Simulation summary

According to HSE, the point defect H(O) in ZnSnO glass (atomic ratio Zn:Sn:O = 20:20:60) (averaged over sites) (remark: this method missed its lab check; a learned potential made the glass; only 1 of 6 sites gave a value) has a vertical level above valence band (charge 0 to -1) of 3.06 eV and a vertical level below conduction band (charge 0 to -1) of -0.62 eV.
At the r²SCAN level, Na₃NpTi₂S₆ (C2/m, no. 12) shows a formation energy of -1.7 eV/atom.
At the HSE level, BaAg2SiTeSe3 (Cm) shows a theoretical least direct gap of 1.54 eV, a theoretical band gap with spin-orbit coupling of 1.18 eV and a theoretical least direct gap with spin-orbit coupling of 1.53 eV.
According to HSE, F-43m GaAs(100) on F-43m BeTe(100), fit 2 (remark: this method missed its lab check) has a conduction offset (film less substrate) of -1.18 eV.
According to r²SCAN+SOC, Rh2PtGa (P4/mmm) has a formation energy of -0.4 eV/atom.
At the r²SCAN level, Mn₃Fe (Immm, no. 71) shows a colour CIELAB (L*) of 83, a colour CIELAB (a*) of -2, a colour CIELAB (b*) of 6 and a colour CIELAB (C*) of 6.
At the HSE level, RaEuTe₂ (R-3m, no. 166) shows a theoretical least direct gap of 1.72 eV.
At the r²SCAN+rVV10 level, Cu(IO₃)₂·2H₂O (P2₁/c, no. 14) shows a sizes of spin moments (with spin-orbit coupling, Cu) of 0.72 μB.
According to r²SCAN, half-Heusler TiPtSn (F-43m, no. 216) has a mean Bader basin volume (Ti) of 11.1 Å³, a mean Bader basin volume (Pt) of 26.7 Å³ and a mean Bader basin volume (Sn) of 21.4 Å³.
According to r²SCAN, LaAu4Sb (F-43m) has an elastic constant (C11) of 119 GPa, an elastic constant (C12) of 100 GPa and an elastic constant (C44) of 7.1 GPa.
According to r²SCAN+D3(BJ), Na2CaCl4 (C2/m) has a lowest optical phonon at the zone centre (negative if imaginary) of 63.49 cm⁻¹, a mean electronic relative permittivity of 2.494 and a long-wavelength refractive index (mean over directions) of 1.579.
According to r²SCAN, antiperovskite Lu3InN (Pm-3m) has a plasma frequency of 3.37 eV, a rms Fermi velocity of 4.87 ×10⁵ m/s and a resistivity times mean free path of 21.2 ×10⁻¹⁶ Ω m².
At the HSE level, the point defect Cu(Hf) in AlHfO glass (atomic ratio Al:Hf:O = 25:12.5:62.5) (remark: this method missed its lab check; a learned potential made the glass) shows a standard deviation over sites of the vertical level above valence band (charge -1 to -2) of 0.35 eV, a standard deviation over sites of the vertical level above valence band (charge -2 to -1) of 0.44 eV and a standard deviation over sites of the vertical level above valence band (charge -3 to -2) of 1.03 eV.
According to r²SCAN+rVV10, C₃H₉Li₂NO₇S (P-1, no. 2) has an elastic constant (C44) of 13.1 GPa, an elastic constant (C55) of 13.1 GPa, an elastic constant (C66) of 11.1 GPa, an elastic constant (C14) of 6.8 GPa, an elastic constant (C15) of 1.8 GPa and an elastic constant (C16) of 4.4 GPa.
At the r²SCAN level, Fr3Rb2IO6 (C2/m) shows a formation energy of -1.2 eV/atom.
At the r²SCAN level, CaPbHgO₄ (P2/m, no. 10) shows a mean Bader charge (Ca) of 1.59 e, a mean Bader charge (Pb) of 2.08 e, a mean Bader charge (Hg) of 1.04 e and a mean Bader charge (O) of -1.18 e.
According to r²SCAN, LaHPo (P-6m2) has an energy above hull of 0.0 meV/atom, a cohesive energy of 4.11 eV/atom, a density of 7.94 g/cm³ and a formation energy with spin-orbit coupling of -1.229 eV/atom.
According to r²SCAN+U, the RbMnF₄·H₂O(101) surface (C2/c, no. 15) (outermost layer Rb, subsurface FH) has a theoretical gap at face of 1.79 eV.
According to HSE, YRh₂Sn (P6₃/mmc, no. 194) has a density of states within about 0.4 eV of the Fermi level of 0.500 states/eV per atom.
At the r²SCAN level, amorphous Si69Ca31 oxide (remark: a learned potential made the glass) shows a static dielectric constant of 6.023.
According to r²SCAN, the SrAl₂Si₂(10-10) surface (P-3m1, no. 164) (outermost layer a half-occupied layer of Sr, subsurface AlSi) has an outer atoms move out from slab middle (Sr) of -0.11 Å.
At the HSE level, Cl on O's site in Y3ScO6 (R-3) (site 18f at 0.03 0.21 0.4) shows a zero phonon line (hole capture at charge 0) of 5.37 eV, a relaxation energy (hole capture at charge 0) of 1.35 eV, a mean phonon energy (hole capture at charge 0) of 51 meV, a lower bound on the Huang Rhys factor (hole capture at charge 0) of 26.4, a classical barrier to nonradiative capture (hole capture at charge 0) of 2.98 eV and an emission peak if radiative (hole capture at charge 0) of 4.01 eV.
At the r²SCAN level, Zr2N2Te (P-3m1) shows a density of 6.683 g/cm³, a mean distance to the nearest neighbour of 2.355 Å, a lattice constant a of 3.698 Å, a lattice constant c of 7.092 Å and a shortest distance from Zr to another atom of 2.165 Å.
According to r²SCAN, Rb₃AcF₇ (Cm, no. 8) has a site moments (Ac) of 0.06 μB.
According to r²SCAN, MnPt₂Zn₈ (Immm, no. 71) has an elastic constant (C11) of 221 GPa, an elastic constant (C12) of 67.3 GPa, an elastic constant (C13) of 110 GPa, an elastic constant (C22) of 153 GPa, an elastic constant (C23) of 92.3 GPa and an elastic constant (C33) of 172 GPa.
According to r²SCAN with spin–orbit coupling, FrUSbO₆ (Imma, no. 74) has a valence spin splitting of 0.00 meV, a valence spin splitting coefficient α of 0.00 eV Å, a conduction spin splitting of 0.00 meV and a conduction spin splitting coefficient α of 0.00 eV Å.
At the r²SCAN with HSE06 band edges level, the point defect Li(Sr) in Ba₂SrO₃ (Immm, no. 71) shows a unpaired electrons (charge +1) of 0.00, a unpaired electrons (charge 0) of 1 and a unpaired electrons (charge -1) of 0.00.
At the HSE level, Cs₂KAsBr₆ (Fm-3m, no. 225) shows a theoretical band gap of 3.7 eV.
At the r²SCAN+rVV10 shifted to the HSE06 gap level, ScInCl₆ (C2, no. 5) shows a refractive index at 589 nm (perpendicular to the ab plane) of 1.85, a refractive index at 589 nm (along a) of 1.89 and a refractive index at 589 nm (along b) of 1.89.
At the r²SCAN level, the point defect Hᵢ⁰ in Ba₂Rh (P-3m1, no. 164) (27-atom simulation cell) shows a density of states within about 0.4 eV of the Fermi level of 0.605 states/eV per atom.
At the r²SCAN level, SrBiO₃ (C2/c, no. 15) shows an electron mass (at 13° from [101]) of 0.32 m_e, an electron mass (at 14° from [10−1]) of 0.46 m_e and an electron mass (along b) of 0.55 m_e.
According to r²SCAN, Ti₂MnC₂H (P4/nmm, no. 129) has a density of 4.95 g/cm³, an energy above competing phases of 41 meV/atom, a cohesive energy of 5.69 eV/atom and a states at Fermi level of 0.17 per eV per atom.